Computed values

CuF₆Pb (No. 148) / DFT (PBEsol) / unit cell volume (hexagonal axes): 354.2 Å³ / number of atoms in the cell: 24
Ba₂SnO₄ (barium orthostannate) (No. 40) / r2SCAN meta-GGA / cell volume V: 543.1 Å³ / number of atoms in the cell: 28 / volume per atom: 19.40 Å³
ordered Ga₀.₅Al₀.₅P (No. 160) / GFN1-xTB (tight binding) / unit-cell volume (hexagonal axes): 262.9 Å³ / number of atoms in the cell: 12
PtS₁₂SnTa₄ (No. 2) / rev-vdW-DF2 / unit cell volume: 355.9 Å³ / number of atoms in the cell: 18
AgAu₃Sn₄ (No. 146) / DFT-LDA / volume of the conventional unit cell (hexagonal axes): 500.5 Å³ / number of formula units Z: 3 / volume per atom: 20.85 Å³
Cd6SSe5 (P3m1) / r2SCAN meta-GGA / unit cell volume (Z = 1): 339.2 Å³ / volume per atom: 28.26 Å³
Al₄Zr₃ (No. 71) / SOGGA11 / unit cell volume (14 atoms): 271.9 Å³ / volume per atom: 19.42 Å³
Co₃Si₇ (No. 229) / r2SCAN meta-GGA / unit cell volume (Z = 4): 494.8 Å³
Ag₂F₆GaPd (No. 2) / r2SCAN meta-GGA / unit cell volume: 132.2 Å³ / number of formula units Z: 1
NbNi₃ (No. 59) / DFT-LDA / volume of the unit cell: 92.68 Å³ / number of atoms in the cell: 8 / volume per atom: 11.58 Å³
Al₂GaZr (No. 139) / MACE-MPA-0 (machine-learned potential) / volume of the conventional unit cell: 137.9 Å³ / number of formula units Z: 2 / volume per atom: 17.24 Å³
C₂NbTi (No. 166) / DFT (PBEsol) / cell volume V (hexagonal axes, 12 atoms): 125.6 Å³ / volume per atom: 10.47 Å³
Cu₈Ru (No. 139) / HSE06 hybrid DFT / unit-cell volume (Z = 2): 219.2 Å³
Nb5MoCo4 (P4/mmm) / PET-OMat-S (machine-learned potential) (remark: doubtful: it relaxed to a cell whose proportions differ from the given one's by over 8%) / cell volume: 152.3 Å³ / number of atoms in the cell: 10
Pd₃Sn (No. 225) / r2SCAN meta-GGA / unit-cell volume (16 atoms): 258.2 Å³
AlHfNb₂ (No. 123) / optB88-vdW / cell volume V (Z = 1): 73.90 Å³